Zr3Ir2AuAl3 (P-62m) by r2SCAN meta-GGA (remark: metallic, and in good metals electrons carry most of the heat) → ratio of bulk modulus to shear modulus 2.56, longitudinal speed of sound 5.08 km s⁻¹, transverse acoustic velocity 2.58 km s⁻¹, mean sound velocity v_m 2.89 km s⁻¹, Debye temperature T_D 330 K, minimum phonon thermal conductivity 0.84 W m⁻¹ K⁻¹
HfCoPdZn (F-43m) by r2SCAN meta-GGA (remark: metallic, and in good metals electrons carry most of the heat) → ratio of bulk modulus to shear modulus 2.72, longitudinal speed of sound 4.54 km s⁻¹, transverse acoustic velocity 2.26 km s⁻¹, mean sound velocity v_m 2.53 km s⁻¹, Debye temperature T_D 306 K, minimum phonon thermal conductivity 0.83 W m⁻¹ K⁻¹